First-principles data

Q: What does r2SCAN+rVV10 give for Cs2Rb3Li2F7 in I4/mmm?
A: The unit cell volume is 525.6 Å³ and the number of formula units Z is 2.

Q: What does DFT-r2SCAN give for trigonal Hf₄VC₃P₂ in P3̄m1?
A: The unit cell volume is 138.8 Å³ and the number of atoms in the cell is 10.

Task: estimate the DFT-r2SCAN result for orthorhombic NbPd₂ intermetallic in Immm.
Answer: cell volume 93.47 Å³, number of atoms in the cell 6 and volume per atom 15.58 Å³

Task: estimate the DFT-r2SCAN result for wurtzite MgTe in P63mc.
Answer: unit cell volume 135.3 Å³ and number of formula units Z 2

Q: What does DFT-PBEsol give for ErGa2 in P6/mmm?
A: The conventional cell volume is 58.31 Å³ and the number of atoms in the cell is 3.

Q: What does DFT (LDA) give for orthorhombic GeSc₂Se₂Te₂ in Imm2?
A: The unit cell volume is 346.8 Å³ and the number of atoms in the cell is 14.

Task: estimate the mBEEF result for rhombohedral sodium gallium indium iodide NaGaIn₂I₆ in R3̄.
Answer: unit cell volume (hexagonal axes) 1231 Å³ and number of atoms in the cell 30

Q: What does DFT-PBEsol give for monoclinic AgHg₂GaSe₃S in Cm?
A: The conventional cell volume (16 atoms) is 409.4 Å³.

Q: What does DFT-PBEsol give for tetragonal CePt₄ intermetallic in I4/mmm?
A: The unit cell volume (Z = 2) is 179.6 Å³ and the volume per atom is 17.96 Å³.

Q: What does r2SCAN+rVV10 give for Y2Sn3Te6 in C2/m?
A: The unit cell volume (Z = 2) is 746.7 Å³.

Task: estimate the DFT-PBE result for IrPt2TiSi4 in Pm.
Answer: conventional cell volume (Z = 1) 122.5 Å³ and volume per atom 15.31 Å³

Q: What does r2SCAN+D3(BJ)-ATM+SOC give for hexagonal zirconium tantalum silicide ZrTaSi in P6̄2m?
A: The cell volume V is 159.6 Å³, the number of formula units Z is 3 and the volume per atom is 17.73 Å³.